Calculated properties

PtNiCoSi6 in Imm2
functional: r2SCAN meta-GGA
volume of the conventional unit cell (18 atoms): 246.8 Å³
volume per atom: 13.71 Å³

Ga4In3Al5As12 in P1
functional: PET-OMat-S (machine-learned potential)
volume of the unit cell (Z = 1): 600.6 Å³

InPd2 in P-1
functional: HSE06 hybrid DFT
volume of the unit cell (Z = 2): 99.28 Å³

ordered MoTe1.5Se0.5 in Cmce
functional: r²SCAN+rVV10
cell volume (48 atoms): 1177 Å³

Zn2STe in P3m1
functional: GGA-PBEsol
unit cell volume: 96.13 Å³
number of formula units Z: 1

ordered ZnS0.5Se0.25Te0.25 in Cm
functional: Stillinger-Weber (force field)
volume of the unit cell (16 atoms): 365.9 Å³
volume per atom: 22.87 Å³

312 MAX phase Ti3GeC2
functional: optB88-vdW
unit cell volume: 148.2 Å³
number of atoms in the cell: 12

MgCo5Ga4 in P4/mmm
functional: r2SCAN meta-GGA
volume of the conventional unit cell: 118.3 Å³
number of formula units Z: 1
volume per atom: 11.83 Å³

cubic perovskite CrSrO3 in Pm-3m
functional: r2SCAN meta-GGA
unit cell volume: 55.35 Å³
number of formula units Z: 1

Cr2C in P-3m1
functional: GGA-PBEsol
volume of the unit cell (3 atoms): 28.55 Å³

Bi2AgMg2 in C2/m
functional: r²SCAN+rVV10
volume of the unit cell (Z = 2): 266.9 Å³

HfRh6Ga5 in Cmmm
functional: r2SCAN meta-GGA
cell volume (Z = 2): 339.1 Å³
volume per atom: 14.13 Å³

δ-Al3Pd2 in P-3m1
functional: r2SCAN meta-GGA
cell volume (5 atoms): 79.47 Å³
volume per atom: 15.89 Å³

AlLaO3 in Imma
functional: BEEF-vdW
conventional cell volume (Z = 4): 224.5 Å³
volume per atom: 11.22 Å³

Ga4As3 in R-3m
functional: GGA-PBE
unit cell volume (hexagonal axes): 422.8 Å³
number of formula units Z: 3
volume per atom: 20.13 Å³

Cl2O in I41/amd
functional: r2SCAN meta-GGA
cell volume V: 544.3 Å³
number of formula units Z: 8